First-principles data

[r²SCAN with HSE06 band edges] orthorhombic ZnSiN2 (space group Pna21), N on Si's site: number of singly occupied orbitals in the +1 charge state = 0.00, number of singly occupied orbitals in the 0 charge state = 1, number of singly occupied orbitals in the -1 charge state = 0.00, number of singly occupied orbitals in the -2 charge state = 1, number of singly occupied orbitals in the -3 charge state = 0.00
[r²SCAN+rVV10] VBi2Se4 (space group C2/m): shortest V–Se bond length = 2.60 Å, shortest Bi–Se bond length = 2.77 Å
[r2SCAN] SrTiP2O8 (space group C2/c): unsigned quadrupole coupling constant (QCC) of Ti = 30.6 MHz, position of the highest-frequency peak in the titanium NQR spectrum = 6.54 MHz, main component V_zz of the EFG tensor at P = -2.73 ×10²¹ V/m², P-site field-gradient asymmetry parameter = 0.21
[r2SCAN] Mo2V (space group C2/m): K_0 = 249 GPa
[r²SCAN with HSE06 band edges] IrSbS (space group Pbca), S vacancy, in the growth that favours it most: formation energy (E_F = E_g/2) = 2.23 eV
[r²SCAN+rVV10] TaNi2Se3 in bilayer form (remark: this method failed a lab check: work of separation): ideal work of separation = 0.346 J m⁻²
[r2SCAN] Be13Gd (1 0 0) (space group Fm-3c), outermost layer 2 Be, subsurface 2 Be and 5 Be: workfunction = 4.98 eV
[r2SCAN] YMo2N3 (space group P4/mmm): heat of formation = -1.00 eV/atom
[r2SCAN] Ni3Hf3Ge2Si (space group P-62m): electronic DOS in a window of about ±0.2 eV centered on the Fermi energy = 0.458 states/eV per atom
[r²SCAN+rVV10] ZnEuBaS3 (space group Cmcm): heat of formation = -1.94 eV/atom
[r2SCAN] Ga4As3N (space group P-43m), temp. 300 K: cubic anharmonicity of the forces at classical thermal amplitudes as a percentage of the harmonic term = 16, percentage of the inverse lifetime of heat-carrying phonons due to four-phonon collisions = 9, Wigner coherence term as a percentage of total κ_L = 1
[r2SCAN] Sc5ZrIr6 (space group Immm): mean Sc Bader volume = 9.5 Å3, mean Zr Bader volume = 12.0 Å3, mean Ir Bader volume = 23.8 Å3
[r2SCAN] CsOsF6 (space group R-3): frequency of the lowest Γ-point optical mode (negative values denote imaginary frequencies) = 65.48 cm-1
[GFN1-xTB (tight binding)] AlP3 (space group R-3m): frequency of the lowest Γ-point optical mode (negative values denote imaginary frequencies) = 136.8 cm-1
[r2SCAN] Au3IrY4 (space group P4/mmm): Im ε_inter at ħω = 0.5 eV = 72, Im ε_inter at ħω = 0.75 eV = 31, Im ε_inter at ħω = 1 eV = 17, Im ε_inter at ħω = 1.25 eV = 11, Im ε_inter at ħω = 1.5 eV = 6.0, Im ε_inter at ħω = 2 eV = 6.5
[HSE06] Sc2CrF8 (space group C2/m): calculated minimum vertical gap between the valence and conduction bands = 3.98 eV